Simulation summary

SnSiO4 in Imm2 by rigid-ion Morse (force field) -> conventional cell volume 559.3 Å³, number of formula units Z 4
rock-salt CsBr in Fm-3m by DFT (PBE) -> conventional cell volume 402.3 Å³, number of formula units Z 4
MnFeAl in P4/nmm by HSE06 hybrid DFT (remark: doubtful) -> conventional cell volume 85.08 Å³, number of formula units Z 2
CaPSe3 in P21/c by PET-OMAD-S (machine-learned potential) -> conventional cell volume (Z = 4) 481.0 Å³, volume per atom 24.05 Å³
IrN2Cl4 in P-1 by r²SCAN+rVV10 -> conventional cell volume 152.2 Å³, number of formula units Z 1, volume per atom 21.75 Å³
Hf4Hg2CN2 in P-3m1 by r²SCAN+rVV10 -> conventional cell volume 134.1 Å³, number of formula units Z 1
Cr3Si in Pm-3n by PET-OMat-S (machine-learned potential) -> conventional cell volume (Z = 2) 91.96 Å³, volume per atom 11.49 Å³
LaMo2Ge2C in P4/mmm by r2SCAN meta-GGA -> conventional cell volume (6 atoms) 102.0 Å³
LuSc in P-6m2 by DFT (PBEsol) (remark: doubtful) -> conventional cell volume 51.57 Å³, number of atoms in the cell 2
InZn2 in R-3m by HSE06 hybrid DFT -> conventional cell volume (hexagonal axes) 192.7 Å³, number of formula units Z 3, volume per atom 21.41 Å³
GdHfN2 in R-3m by DFT (PBEsol) -> conventional cell volume (hexagonal axes, 12 atoms) 153.9 Å³
Ta3Nb2V2S2 in I4/mmm by r2SCAN meta-GGA -> conventional cell volume (Z = 2) 305.8 Å³, volume per atom 16.99 Å³
TiN by DFT (PBEsol) -> conventional cell volume (Z = 4) 74.33 Å³, volume per atom 9.291 Å³
Heusler Co2MnSi in Fm-3m by DFT-LDA -> conventional cell volume 167.4 Å³, number of formula units Z 4, volume per atom 10.46 Å³
Mg2ZnCdIn2 in P-4m2 by rMS-RPBEl -> conventional cell volume 142.7 Å³, number of formula units Z 1
ZnSnAsP in I212121 by r²SCAN+rVV10 -> conventional cell volume 377.9 Å³, number of formula units Z 4
Zn5CdGeO8 in Immm by HSE06 hybrid DFT -> conventional cell volume 325.9 Å³, number of formula units Z 2
FeSO4 in Pnma by vdW-DF3-opt2 -> conventional cell volume (Z = 4) 282.2 Å³
Ta8Hg2Zn2C7 in P-3m1 by r2SCAN meta-GGA -> conventional cell volume 249.5 Å³, number of atoms in the cell 19, volume per atom 13.13 Å³
GdNb2Al4 in I4/mmm by r2SCAN meta-GGA -> conventional cell volume 260.5 Å³, number of atoms in the cell 14
InBr in Fm-3m by DFT-LDA -> conventional cell volume (8 atoms) 257.6 Å³
bct C in I4/mmm by r2SCAN meta-GGA -> conventional cell volume (8 atoms) 47.53 Å³, volume per atom 5.941 Å³
Pd2RhS4 in Imma by r2SCAN meta-GGA -> conventional cell volume 495.6 Å³, number of formula units Z 4
Ga3PAs2 in I-4m2 by PET-OMat-S+D3(BJ) (machine-learned potential) -> conventional cell volume (12 atoms) 263.7 Å³
AgSn2 in I4/mcm by DFT (PBEsol) -> conventional cell volume (Z = 4) 275.5 Å³
In3AlN4 in R-3m by MACE-MPA-0 (machine-learned potential) -> conventional cell volume (hexagonal axes) 284.1 Å³, number of formula units Z 3
YAuZn2Ge in I4mm by AM05 -> conventional cell volume 182.7 Å³, number of formula units Z 2, volume per atom 18.27 Å³
Ag6BrCl5 in P3m1 by r²SCAN+rVV10 -> conventional cell volume (12 atoms) 297.6 Å³
La6InGa in P4/mmm by r2SCAN meta-GGA -> conventional cell volume 251.4 Å³, number of formula units Z 1
CaZnO2 in C2/m by DFT-LDA -> conventional cell volume 273.0 Å³, number of formula units Z 6, volume per atom 11.38 Å³
RhSbS in Pmn21 by MACE-MPA-0 (machine-learned potential) -> conventional cell volume 117.5 Å³, number of formula units Z 2, volume per atom 19.59 Å³
Fe6PtPd in Fm-3m by DFT (PBEsol) -> conventional cell volume 395.6 Å³, number of atoms in the cell 32